MoGa2 in Cmcm
functional: r2SCAN meta-GGA
ħω_p: 2.30 eV
Fermi velocity vF (rms): 3.31 ×10⁵ m/s
interconnect figure of merit ρλ: 33.6 ×10⁻¹⁶ Ω m²
smallest principal plasma frequency: 2.08 eV
plasma frequency along the direction where it is highest: 2.63 eV
ρλ product along the best axis: 24.8 ×10⁻¹⁶ Ω m²

CaZn2As2 (0001) covered by Na (110)
functional: r2SCAN+rVV10
remark: this method failed a lab check: work of separation
interface separation energy: 0.687 J/m²

C4H4IN3 in Cmce
functional: r2SCAN+rVV10
hull distance: 257 meV/atom
crystal binding energy relative to isolated atoms: 4.67 eV/atom
crystallographic density Dx: 2.57 g/cc
E_form (SOC): 0.001 eV/atom

PdPtBi6 in R-3
functional: r2SCAN+rVV10
per-atom electron population of the occupied Bi(6p) states: 3.1
Bi 6p-band center vs. EF (occupied states): -2.87 eV

barium zincate in P3121
functional: HSE06 hybrid DFT
computed E_gap: 3.98 eV

La7As5Te in Cmcm
functional: r2SCAN+rVV10
⟨q_Bader⟩(La): 1.47 e
⟨q_Bader⟩(As): -1.77 e
⟨q_Bader⟩(Te): -1.49 e

BaSbO2Cl in Cmcm, at 600 kelvin
functional: r2SCAN meta-GGA
median speed of the phonons responsible for heat conduction along the hardest heat-flow direction: 1.7 km/s
median relaxation time τ of the heat carriers in the most thermally resistive direction: 13 ps

MgNi4Zn3 in P4/mmm
functional: r2SCAN meta-GGA
bulk modulus: 147 GPa

Ti15MnC8 in R3m, j: 0.89, double counting: fixed, bands: r2scan, kelvin: 600
functional: r2SCAN+DMFT at 600 K with J = 0.89 eV and a fixed double counting, paramagnetic
DMFT spectral gap in the paramagnetic state: 0.0 eV
DMFT mass enhancement: 1.34
largest screened local moment along one axis from paramagnetic DMFT: 1.08 Bohr magnetons
maximum instantaneous local moment along a single axis (DMFT): 2.29 Bohr magnetons

C15H15IN2O4 in Cc
functional: r2SCAN+rVV10
⟨q_Bader⟩(C): 0.22 e
⟨q_Bader⟩(H): 0.21 e
⟨q_Bader⟩(O): -1.23 e
⟨q_Bader⟩(N): -0.86 e
⟨q_Bader⟩(I): 0.13 e

SrAlSi in P-6m2
functional: r2SCAN meta-GGA
bulk modulus: 56 GPa

TiNi6In in P4/mmm, with the lattice vectors of VNi6In
functional: r2SCAN meta-GGA
ρ(300 K): 16.5 μΩ·cm

Fr4ZnSb2 in R-3m
functional: r2SCAN+rVV10
electric field gradient Vzz at Zn: -14.3 ×10²¹ V/m²
EFG asymmetry (Zn): 0.00
unsigned quadrupole coupling constant (QCC) of Zn: 42.2 MHz
highest nuclear quadrupole resonance frequency of zinc: 12.7 MHz
electric field gradient Vzz at Sb: 10.0 ×10²¹ V/m²
EFG asymmetry (Sb): 0.00

TiGeO4 in P21/c
functional: r2SCAN meta-GGA
first moment of the normalized titanium partial phonon density of states: 285 1/cm
first moment of the normalized germanium partial phonon density of states: 262 1/cm
first moment of the normalized oxygen partial phonon density of states: 481 1/cm

Na2LiCoH6 in P-3m1
functional: DFT (PBEsol)
formation energy: -0.32 eV/atom

a-Zr0.8Ta0.2O2.1/single-layer WSe2
functional: r2SCAN with hybrid band edges
remark: a learned potential made the glass; this method failed its lab check
CBO (insulator relative to the semiconductor): 0.844 eV
VBO (semiconductor relative to the insulator): 2.943 eV

Hf7Ni3 in P63mc
functional: r2SCAN meta-GGA
electric field gradient Vzz at Ni: 9.18 ×10²¹ V/m²
EFG asymmetry (Ni): 0.09
unsigned quadrupole coupling constant (QCC) of Ni: 36.0 MHz
highest nuclear quadrupole resonance frequency of nickel: 18.0 MHz

strontium magnesium molybdate in C2/m
functional: r2SCAN meta-GGA
electric field gradient Vzz at Sr: -2.11 ×10²¹ V/m²
EFG asymmetry (Sr): 0.51
unsigned quadrupole coupling constant (QCC) of Sr: 15.6 MHz
highest nuclear quadrupole resonance frequency of strontium: 2.54 MHz
electric field gradient Vzz at Mg: 0.107 ×10²¹ V/m²
EFG asymmetry (Mg): 0.59

Mn2SiO6 in C2/m
functional: r2SCAN+U
computed min. direct gap: 1.88 eV

CsPuGeSe3 in P21/m
functional: r2SCAN+rVV10
mean atomic volume: 33.5 Å³/atom

V3Ge in P4/mmm
functional: r2SCAN + spin-orbit coupling
magnetic anisotropy ΔE: 0.0072 meV per magnetic atom

C24H28B2CaN16O2(10-1) surface in P-1, outermost layer H, subsurface H and HN
functional: r2SCAN+rVV10
outward relaxation of surface H atoms relative to the slab center: 0.07 Å

apatite-type Ba2La3Si3O12F
functional: r2SCAN meta-GGA
computed min. direct gap: 5.35 eV

Ni4B2S6O25 in P-3
functional: r2SCAN+U
elastic constant C11: 132 GPa
elastic constant C12: 16.4 GPa
elastic constant C13: 48.1 GPa
elastic constant C33: 139 GPa
elastic constant C44: 47.9 GPa
elastic constant C14: 1.7 GPa

IrCoGa2 in Fm-3m, Fe substituting for Ir, 1 in 8
functional: DFT (PBEsol)
lattice parameter a: 5.866 Å
mean dopant–neighbour distance over the 8 closest atoms: 2.460 Å
change in average atomic volume: -1.271 %

Ca2Cu3AgSb4 in P-4m2
functional: r2SCAN meta-GGA
per-atom electron population of the occupied Cu(3d) states: 9.8
Cu 3d-band center vs. EF (occupied states): -3.25 eV
per-atom electron population of the occupied Ag(4d) states: 9.8
Ag 4d-band center vs. EF (occupied states): -5.26 eV
per-atom electron population of the occupied Sb(5s) states: 1.8
Sb 5s-band center vs. EF (occupied states): -9.67 eV

Sc2HfInC in P4/mmm
functional: PET-OMAD-S (machine-learned potential)
G_VRH: 85.00 GPa
Hill Young's modulus EH: 203.7 GPa
elastic tensor component C11: 228.3 GPa
elastic tensor component C12: 43.18 GPa
elastic tensor component C13: 47.54 GPa
elastic tensor component C33: 284.6 GPa

thorium monosulfide in Fm-3m
functional: r2SCAN meta-GGA
computed band gap with SOC: 0.00 eV
experiment: band gap = 0 eV (a metal, no gap)

NdTiGe in P4/nmm
functional: r2SCAN meta-GGA
crystallographic density Dx: 6.46 g/cc
energy relative to the most stable decomposition products: 8 meV/atom
electronic DOS g(EF): 0.73 per eV per atom

AuNiSn in P4/nmm, with the lattice vectors of CuNiSn
functional: WC
density of states within about 0.2 eV of the Fermi energy: 0.551 states/eV per atom

Ba3Ge2N2 in P21/m
functional: r2SCAN+rVV10
average imaginary part of the interband relative permittivity (800–2500 nm): 1.2

NaLi3SiO4 in I41/a, V_Li center, 16f site, fractional coordinates 0.0, 0.39, 0.32
functional: r2SCAN with HSE06 band edges
remark: further charges may be stable
number of unpaired electrons in the 0 charge state: 1
number of unpaired electrons in the -1 charge state: 0.00